Computed values

L10 CoPt (#123) by r2SCAN+rVV10 → magnetic moment 2.45 μB/formula unit
Bi3O2SeSCl (#107) by r2SCAN+rVV10 → magnetic moment 0.00 μB/formula unit
VMoSSe3 (#156) by HSE06 (remark: another spin order may be lower) → magnetic moment 1.00 μB/formula unit
Fr2MoAgI6 (Fm-3m) by B1WC (remark: another spin order may be lower) → magnetic moment 3.0 μB/formula unit
RbCuMnTeS (#20) by r2SCAN (remark: not the ground state) → magnetic moment 5.0 μB/formula unit
Li7Mo8O16 (#8) by r2SCAN+U (remark: the magnetic order is undecided) → magnetic moment 1.00 μB/formula unit
NpRh2Ge2 (#139) by LDA → magnetic moment 4.00 μB/formula unit
Hf3V2N5 (#71) by PBEsol (remark: another spin order may be lower) → magnetic moment 2.51 μB/formula unit
VSbO5 (#92) by r2SCAN+rVV10 → magnetic moment 0.00 μB/formula unit
SrLa3NiCoO8 (#6) by r2SCAN+U → magnetic moment 0.00 μB/formula unit
TlAgMnSnCl6 (R3) by LDA (remark: another spin order may be lower) → magnetic moment 5.0 μB/formula unit
Pt3GaB (R32) by r2SCAN → magnetic moment 0.00 μB/formula unit
Y2MnPt3Si4 (#115) by r2SCAN → magnetic moment 0.00 μB/formula unit
TiNbCo4Ag2 (#115) by PBEsol (remark: another spin order may be lower) → magnetic moment 0.66 μB/formula unit
HfTiPd4Pt2 (#139) by r2SCAN → magnetic moment 0.00 μB/formula unit
Cs2IBr (P4/mmm) by HSE06 → magnetic moment 0.00 μB/formula unit
Chinese purple (#139) by r2SCAN → magnetic moment 0.00 μB/formula unit
Cu16Cd7Sn8WTe16S16 (Cm) by r2SCAN+rVV10 → magnetic moment 0.00 μB/formula unit
Sr8Sn7TeO24 (P-1) by r2SCANh → magnetic moment 0.00 μB/formula unit
LiCrTe2 (#164) by r2SCAN0 (remark: other calculations of this phase find no net moment) → magnetic moment 3.0 μB/formula unit
tin monotelluride (#166) by r2SCAN → magnetic moment 0.00 μB/formula unit
SrEu2Ti2O7 (#139) by PBE → magnetic moment 13.80 μB/formula unit
YScPd2 (#225) by r2SCAN → magnetic moment 0.00 μB/formula unit
PtCrGeO6 (#102) by r2SCAN → magnetic moment 2.00 μB/formula unit
Fe2RuPb (Fm-3m) by PBE (remark: another spin order may be lower) → magnetic moment 5.74 μB/formula unit
CuHg2AlS4 (#82) by HSE06 → magnetic moment 0.00 μB/formula unit
MnPt5 (#65) by LDA → magnetic moment 4.33 μB/formula unit
Ta2MoH2 (#12) by r2SCAN → magnetic moment 0.00 μB/formula unit
V5S6 (#12) by r2SCAN → magnetic moment 0.00 μB/formula unit
Co2Al (P-3m1) by r2SCAN → magnetic moment 2.87 μB/formula unit
Ti6Ge5 (#72) by r2SCAN → magnetic moment 0.00 μB/formula unit
NaMn2N2 (I4/mmm) by r2SCAN → magnetic moment 0.00 μB/formula unit